{"formula": "AlLa₃", "sg": "Pm3̄m", "xc": "r2SCAN", "K0 [GPa]": 39}
{"formula": "SrGa₂.₅Al₁.₅O₇", "sg": "C2/c", "case": "disordered solid solution", "xc": "r2SCAN", "ΔH_mix [meV/atom]": 3.3, "regular solution parameter Ω [eV per shared site]": 0.043, "calculated density [g/cc]": 4.16, "departure of the cell volume from Vegard's law (positive if larger) [%]": 0.0}
{"formula": "Ba₂O₂₄P₄V₅", "sg": "Cm", "xc": "r2SCAN+U shifted to the HSE06 gap", "refractive index nearly perpendicular to (100) at a wavelength of 589 nm": 1.74, "refractive index for 589 nm light polarised parallel to the b-axis": 1.92, "n (λ = 589 nm, E at 8° to c)": 2.18}
{"formula": "AuPd₃Sb", "sg": "C2/c", "xc": "r2SCAN", "ε2 at 0.5 eV excluding the intraband (Drude) term": 67, "ε2 at 0.75 eV excluding the intraband (Drude) term": 46, "ε2 at 1 eV excluding the intraband (Drude) term": 32, "ε2 at 1.25 eV excluding the intraband (Drude) term": 23, "ε2 at 1.5 eV excluding the intraband (Drude) term": 19, "ε2 at 2 eV excluding the intraband (Drude) term": 16}
{"formula": "Li₂Mo₂O₁₀U", "sg": "P1̄", "xc": "r2SCAN shifted to the HSE06 gap", "threshold energy for direct absorption of 1 per micrometer [eV]": 4.87, "calculated E_onset − Eg [eV]": 0.25, "threshold energy for direct absorption of 10 per micrometer [eV]": 5.14, "direct-transition absorption coefficient α(589 nm) [per μm]": 0.00, "limiting efficiency of a 0.5-micrometre-thick solar cell based on the direct absorption spectrum [%]": 0.0}
{"formula": "Te₇Y₄", "sg": "P4̄2m", "xc": "r2SCAN+rVV10", "mean Bader effective charge QB of Y [e]": 1.81, "mean Bader effective charge QB of Te [e]": -1.04}
{"formula": "ordered Hg₀.₅Cd₀.₅Se", "sg": "P3m1", "case": "electron transport", "xc": "HSE06 with spin–orbit coupling", "thermopower at room temperature for a doping level of 1e+18 cm⁻³ [μV/K]": -138, "thermopower at room temperature for a doping level of 1e+19 cm⁻³ [μV/K]": -44}
{"formula": "AlN", "case": "complex formed by Be incorporated on the Al sublattice and S incorporated on the N sublattice", "xc": "r2SCAN", "(+1/0) level relative to the valence band maximum [eV]": -0.17}
{"formula": "Bi₂La₃Te", "sg": "Immm", "xc": "r2SCAN+rVV10", "hyperbolic spectral bandwidth Δ(ħω) [eV]": 0.00, "absorptive part ε2 of the interband dielectric function averaged from 800 to 2500 nm": 0.98}
{"formula": "CaCoP", "sg": "P4/nmm", "xc": "r2SCAN+rVV10", "total magnetic moment per atom [Bohr magnetons per atom]": 0.2}
{"formula": "Al₅Si", "sg": "P6̄2m", "xc": "rev-vdW-DF2", "average volume per atom [Å³/atom]": 16}
{"formula": "O₄TiZn₂", "sg": "P4₃22", "case": "Ti antisite on the Zn site, site 4a at 0 0.24 0", "xc": "r2SCAN with HSE06 band edges", "remark": "further charges may be stable", "(+2/+1) level relative to the valence band maximum [eV]": 3.24, "(+2/+1) level's depth below the conduction band minimum [eV]": 0.92}
{"formula": "AgCaSn", "sg": "Pnma", "xc": "r2SCAN", "shear modulus [GPa]": 30, "Young's modulus [GPa]": 76}
{"formula": "Ce2Ni5B4", "sg": "C2/m", "case": "(110) surface, ending in B over Ni", "xc": "r2SCAN", "outward displacement of the outermost B atoms relative to the slab centre [Å]": -0.50}
{"formula": "CdC4N2H4Cl2", "sg": "C2/m", "case": "holes", "xc": "r2SCAN with spin–orbit coupling", "thermopower at 900 K for a doping level of 1e+18 cm⁻³ [μV/K]": 799, "thermopower at 900 K for a doping level of 1e+19 cm⁻³ [μV/K]": 601, "thermopower at 900 K for a doping level of 1e+20 cm⁻³ [μV/K]": 403, "thermopower at 900 K for a doping level of 1e+21 cm⁻³ [μV/K]": 212}
{"formula": "MnRh2Ir5", "sg": "I4/mmm", "xc": "r2SCAN", "reflectance (λ = 450 nm) [%]": 71, "reflectance (λ = 550 nm) [%]": 73, "reflectance (λ = 633 nm) [%]": 75, "reflectance (λ = 650 nm) [%]": 75}